Simulation summary

RPBE gives the FeCoAlSi(210) surface (F-43m, cubic) an adsorption energy of H by RPBE of -0.40 eV, an adsorption energy of S by RPBE of -2.25 eV and an adsorption energy of H less that of S by RPBE of 1.85 eV.